compound & symmetry & system & observed & functional & remark & result \\
\hline
V2SnO6 & P-31m & no spin & - & hybrid DFT (HSE06) & - & near-Fermi-level density of states (DOS, window half-width ≈ 0.4 eV) 0.570 states/eV per atom \\
La1 Pt1 Zn1 & Pnma, No. 62 & - & - & DFT (r2SCAN) & - & occupation n_3d per Zn atom 10; DOS-weighted average of E − E$_F$ over occupied Zn 3d states -7.29 eV \\
Nb1 Ni1 O6 Rh1 & P4$_2$nm, No. 102 & - & - & hybrid DFT (HSE06) & - & calculated E$_g$ (direct) 1.15 eV \\
cubic perovskite barium metastannate & - & $\mathrm{Sn_{i}}$ & - & DD-RSH-CAM & further charges may be stable & transition level ε(3+/4+) measured from the VBM 2.50 eV; transition level ε(3+/4+) measured down from the CBM 1.20 eV; transition level ε(2+/3+) measured from the VBM 2.94 eV; transition level ε(2+/3+) measured down from the CBM 0.76 eV; transition level ε(+/2+) measured from the VBM 3.67 eV; transition level ε(+/2+) measured down from the CBM 0.03 eV \\
Au2 La1 O16 S4 & C2/m, No. 12 & (10-1) face, top layer 2 O, then 2 O, 2 O and 2 S & - & DFT (r2SCAN) & - & perpendicular relaxation of the outermost oxygen atoms away from the slab's central plane 0.25 Å \\
BaSi2O5 & Pnma & - & formation enthalpy = -609 kcal/mol (298 K) & DFT (r2SCAN) & - & enthalpy of formation -3.08 eV per atom \\
PtPdSe4 & P21/c & - & - & optB88-vdW & - & cell volume per atom 23.2 A^3/atom \\
Bi2 Pb3 Te6 & R-3m, No. 166 & - & - & r2SCAN+rVV10 & - & energy above the convex hull 4 meV/atom; cohesive energy 3.06 eV per atom; D$_{calc}$ 7.89 g/cm3; formation energy with SOC -0.303 eV per atom \\
S5 Te1 Y4 & C2/m, No. 12 & - & - & DFT-PBEsol & - & lowest optical-branch frequency at the BZ center (negative for an imaginary mode) 54.86 1/cm \\
Fe4 Ga3 Ti2 & P-3m1, No. 164 & - & - & DFT (r2SCAN) & - & cell volume per atom 13.1 A^3/atom \\
As3 Bi1 Ga4 & P-43m, No. 215 & - & - & r2SCAN+rVV10 & - & total magnetic moment per atom 0.00 μB per atom \\
Mg3 Sn1 Zn8 & P3m1, No. 156 & - & - & DFT (r2SCAN) & - & minimum Zn–Zn interatomic distance 2.54 Å; Mg–Zn nearest-neighbor distance 3.00 Å; Zn–Sn nearest-neighbor distance 3.05 Å \\
Mg2Sn2As3P & C2 & electrons & - & HSE06 + SOC & - & maximum S²σ/τ at 300 K for abs(S) ≥ 100 μV/K 1.3 ×10¹⁰ W/(m K² s); maximum S²σ/τ at 600 K for abs(S) ≥ 100 μV/K 3.6 ×10¹⁰ W/(m K² s) \\
CsYCdSe3 & Cmcm & - & - & r2SCAN+rVV10 & - & vibrational Helmholtz free energy at 50 K 20 meV/atom; vibrational Helmholtz free energy at 100 K 13 meV/atom; vibrational Helmholtz free energy at 200 K -15 meV/atom; vibrational Helmholtz free energy at 298 K -54 meV/atom; vibrational Helmholtz free energy at 600 K -219 meV/atom; vibrational Helmholtz free energy at 1000 K -499 meV/atom \\
Cu4 Hf1 Se4 & I-42m, No. 121 & - & - & DFT (r2SCAN) & - & Kurtz–Perry effective second-harmonic generation coefficient d$_{KP}$ 40.0 pm/V; max. d$_{SHG}$ (all polarizations parallel) 54.7 pm/V; Miller's delta 0.108 pm/V \\
Mg1 S5 Zn4 & R-3m, No. 166 & - & - & hybrid DFT (HSE06) & - & calculated min. direct gap 1.535 eV \\
Ba4 Bi1 Br1 Te2 & I4/mmm, No. 139 & - & - & r2SCAN+rVV10 & - & calculated VBM–CBM gap 0.72 eV \\
zircon-type ZrSiO$_4$ & - & $\mathrm{Al_{Si}}$–$\mathrm{H_{i}}$ complex & - & DFT (r2SCAN) & - & metastable transition level ε(-/0) measured from the VBM 5.29 eV; metastable transition level ε(2-/-) measured from the VBM 3.35 eV \\
Ag1 As2 La1 Zn1 & P3m1, No. 156 & - & - & DFT-PBEsol & without LO-TO splitting & ω$_{max}$(Γ) 193 1/cm \\
leiteite zinc metaarsenite & - & $\mathrm{Cl_{O}}$, site 4e at 0.01 0.23 0.81 & - & r2SCAN+rVV10 with HSE06 band edges & - & no-phonon line energy for hole trapping by the defect in charge state 0 3.15 eV; E$_{rel}$ (h⁺ capture at q = 0) 1.32 eV; ⟨ħω⟩ (h⁺ capture, initial q = 0) 44 meV; classical energy barrier for hole capture by multiphonon emission at charge 0 0.63 eV; photoluminescence peak energy for radiative recombination of a valence-band hole with the defect in charge state 0 1.82 eV; emission linewidth at 300 K for hole capture by the 0 charge state 0.68 eV \\
Ra1 Sr1 Te2 & R-3m, No. 166 & - & - & r2SCAN+rVV10 & - & mean Bader basin volume V$_{Bader}$ of Ra 33.9 Å3; mean Bader basin volume V$_{Bader}$ of Sr 21.3 Å3; mean Bader basin volume V$_{Bader}$ of Te 56.0 Å3 \\
As1 Nb1 V1 & Pnma, No. 62 & - & - & DFT (r2SCAN) & - & Drude plasma frequency 3.75 eV; √⟨v_F²⟩ 3.68 ×10⁵ m/s; ρλ 13.6 ×10⁻¹⁶ Ω m²; ħω_p,min 3.52 eV; max. plasma freq. 4.15 eV; ρλ product along the best axis 11.2 ×10⁻¹⁶ Ω m² \\
Zr2Ni2Ge & P4/mbm & - & - & DFT (r2SCAN) & - & ε″ (interband, 0.5 eV) 40; ε″ (interband, 0.75 eV) 35; ε″ (interband, 1 eV) 43; ε″ (interband, 1.25 eV) 40; ε″ (interband, 1.5 eV) 28; ε″ (interband, 2 eV) 22 \\
Cr3 Ga1 N1 & P-4m2, No. 115 & - & - & DFT (r2SCAN) & - & total magnetic moment per atom 0.00 μB per atom \\
Cd1 Cs1 Sb1 & P6$_3$/mmc, No. 194 & - & - & hybrid DFT (HSE06) & - & calculated min. direct gap 0.633 eV \\
Au3CuIn2 & P4mm & - & - & DFT-PBEsol & - & near-Fermi-level density of states (DOS, window half-width ≈ 0.4 eV) 0.331 states/eV per atom \\
Al2 Ni1 S4 & P4$_1$22, No. 91 & at 600 K & - & DFT (r2SCAN) & - & upper cut-off frequency enclosing 50% of the integrated spectral thermal conductivity κ(ω) 61 1/cm; upper cut-off frequency enclosing 90% of the integrated spectral thermal conductivity κ(ω) 121 1/cm \\
Cu13 Li3 & Im-3m, No. 229 & - & - & DFT (r2SCAN) & - & enthalpy of formation 0.00 eV per atom \\
orthorhombic SrPbO3 & Pnma & (010) surface, ending in O over Pb, from the bulk band edges & - & hybrid DFT (HSE06) & - & surface ionisation energy 6.58 eV \\
a-Si$_{33.33}$O$_{66.67}$ & - & $\mathrm{Re_{Si}}$, mean over sites & - & hybrid DFT (HSE06) & this method missed its lab check; a learned potential made the glass; HSE06 spreads holes too much in silica; often inside a band & vertical trap level above the valence band edge for q = +1 → +2 -0.09 eV; energy separation from the vertical +1 → +2 level up to the conduction band edge 7.58 eV \\
In5 Se1 & C2/m, No. 12 & - & - & DFT (r2SCAN) & - & mean Bader basin volume V$_{Bader}$ of In 27.4 Å3; mean Bader basin volume V$_{Bader}$ of Se 29.0 Å3 \\
Nb2 P1 Rb1 Se10 & Pc, No. 7 & - & - & r2SCAN+rVV10 & - & density of states effective mass for electrons 8.1 m_e; N$_C$ (300 K) 5.8e+20 per cm³; energy separation between the two lowest conduction bands 0.00 eV; hole effective mass m$_h$* 2.5 m_e; valence band DOS mass 5.4 m_e; 300 K effective density of valence-band states N$_V$ 3.2e+20 per cm³ \\